| Compound | Symmetry | Method | Shortfall of the RPA's cohesive energy [eV per atom] |
|---|---|---|---|
| α-quartz SiO2 | - | derived from diffusion Monte Carlo on cohesion (with LDA's fixed nodes) and from the RPA on formation and cohesion (on r2SCAN's orbitals) | 0.32 |
| Na6OTe2 | Fm-3m | derived from diffusion Monte Carlo on cohesion (with LDA's fixed nodes) and from the RPA on formation and cohesion (on r2SCAN's orbitals) | 0.11 |
| lacroixite (NaAlPO4F) | - | derived from diffusion Monte Carlo on cohesion (with LDA's fixed nodes) and from the RPA on formation and cohesion (on r2SCAN's orbitals) | 0.27 |
| LiPN2 | I-42d | derived from diffusion Monte Carlo on cohesion (with LDA's fixed nodes) and from the RPA on formation and cohesion (on r2SCAN's orbitals) | 0.17 |
| CaSb4Te7 | P-3m1 | derived from diffusion Monte Carlo on cohesion (with LDA's fixed nodes) and from the RPA on formation and cohesion (on r2SCAN's orbitals) | 0.15 |
| CaSrSi | Pnma | derived from diffusion Monte Carlo on cohesion (with LDA's fixed nodes) and from the RPA on formation and cohesion (on r2SCAN's orbitals) | 0.23 |
| BaSeF | Cmce | derived from diffusion Monte Carlo on cohesion (with LDA's fixed nodes) and from the RPA on formation and cohesion (on r2SCAN's orbitals) | 0.18 |
| BeMgTe2 | I-42d | derived from diffusion Monte Carlo on cohesion (with LDA's fixed nodes) and from the RPA on formation and cohesion (on r2SCAN's orbitals) | 0.19 |